tetragonal Ti$_{2}$Ni$_{9}$Cu (P4/mmm); DFT (r2SCAN); reflectance at 450 nm: 66 %; reflectance at 550 nm: 63 %; reflectance at 633 nm: 66 %; reflectance at 650 nm: 67 %
cubic MgScIrNi (F$\bar{4}$3m); r²SCAN+rVV10; density of electronic states g(E) within roughly 0.4 eV on either side of the Fermi level: 0.401 states/eV per atom
hexagonal ordered Ba$_{0.25}$Ca$_{0.75}$Te (P6$_{3}$/mmc); r²SCAN+rVV10; ab-plane hole mass: 0.94 mₑ; hole eff. mass (c direction): 0.21 mₑ
orthorhombic Ba$_{2}$CuP$_{2}$ (Cmc2$_{1}$), [100], [001] shear strain component = +1.5%; DFT (r2SCAN); density of electronic states g(E) within roughly 0.2 eV on either side of the Fermi level: 0.587 states/eV per atom; strain energy E$_{s}$: 0.352 meV atom⁻¹; shear stress: 0.254 GPa
tetragonal Ag$_{7}$Cu$_{2}$ (I4/mmm); BEEF-vdW (remark: doubtful: it includes the strain energy of another functional's geometry); E$_{form}$: 0.07 eV atom⁻¹
Na5H4F (C2/m); hybrid DFT (HSE06) (remark: doubtful: it includes the strain energy of another functional's geometry); E$_{form}$: -0.74 eV atom⁻¹
monoclinic PtAu$_{2}$Sn$_{2}$Ge$_{2}$ (C2/m); DFT (r2SCAN); platinum 5d density of states at the Fermi energy per eV per platinum atom: 0.17; gold 5d density of states at the Fermi energy per eV per gold atom: 0.10; tin 5s density of states at the Fermi energy per eV per tin atom: 0.094; tin 5p density of states at the Fermi energy per eV per tin atom: 0.34; germanium 4s density of states at the Fermi energy per eV per germanium atom: 0.056; germanium 4p density of states at the Fermi energy per eV per germanium atom: 0.33
Cd (0001)/monolayer WSe$_{2}$ junction; r²SCAN+rVV10 with HSE06 band edges (remark: this method failed a lab check: a barrier's change between two contacts, against spectra); Schottky barrier height for electrons: 0.477 eV; Schottky barrier height for holes: 1.272 eV
orthorhombic NiAl$_{3}$ (Pmmm); vdW-DF; theoretical electronic band gap: 0.00 eV [experiment: NiAl3 (Pnma): band gap = 0 eV (metallic, no gap)]
orthorhombic Ti$_{3}$CoIr$_{2}$Al$_{6}$ (Cmmm), P = 15 GPa; DFT (r2SCAN); largest Ir–ligand distance in the first coordination shell: 2.842 Å; ΔV/V$_{0}$: -7.851 %
rhombohedral Ca$_{3}$Rh$_{8}$In (R3m); DFT (r2SCAN); theoretical electronic band gap: 0.00 eV
monoclinic Si(NH$_{3}$)$_{2}$F$_{4}$ (P2$_{1}$/c); r²SCAN+rVV10; energy above the ground-state hull: 0.0 meV atom⁻¹; atomisation energy per atom: 4.13 eV atom⁻¹; theoretical density: 2.06 g/cm3
hexagonal Co$_{7}$Pd (P$\bar{6}$m2); r²SCAN, with independent particles; extinction coefficient k of the film at 193 nm: 1.81; refractive index n of the film at 193 nm: 1.15; absorber thickness for OD = 3 at λ = 193 nm: 62 nm
GaN, Zr$_{\mathrm{i}}$ diffusion, net charge +4; hybrid DFT (HSE06) (remark: In r2SCAN a form with the displaced host atom further from the guest, or the host further rearranged, lies up to 0.2 eV below the lowest compact form; this method missed its lab check); migration barrier in the (0 0 1) plane: 1.50 eV
Sc2CSe (P63/mmc), (0001) surface; DFT (r2SCAN); workfunction: 5.47 eV
InTiS2 (R-3m); DFT (r2SCAN); 5s orbital population per In atom (occupied states): 1.4; indium 5s band centre (filled states only, Fermi level at zero): -4.60 eV; 5p orbital population per In atom (occupied states): 1.5; 3d orbital population per Ti atom (occupied states): 2.7; titanium 3d band centre (filled states only, Fermi level at zero): -3.53 eV; 3p orbital population per S atom (occupied states): 4.6